Calculated properties

monoclinic PtSe<sub>2</sub>Br<sub>2</sub> [C2/m] by r2SCAN+rVV10 -> mean atoms-in-molecules (AIM) charge on Pt 0.31 e, mean atoms-in-molecules (AIM) charge on Se 0.14 e, mean atoms-in-molecules (AIM) charge on Br -0.29 e
Sr2NiRuZn6 [R-3m] by r2SCAN meta-GGA -> atomic volume 20.2 Å3/atom
tetragonal Fe<sub>6</sub>MoSb<sub>4</sub> [I4mm] by r2SCAN meta-GGA -> max. atomic moment 2.92 μ_B, saturation magnetization 0.94 T, Fermi-level spin polarization magnitude 20 %, energy change from FM to the most stable non-FM ordering 13 meV per magnetic atom
half-Heusler IrHfSb [F-43m] by r2SCAN + spin-orbit coupling -> undoped electrical conductivity over relaxation time at 600 K 4.3e-05 ×10¹⁸ per Ω m s, undoped electrical conductivity over relaxation time at 900 K 0.0035 ×10¹⁸ per Ω m s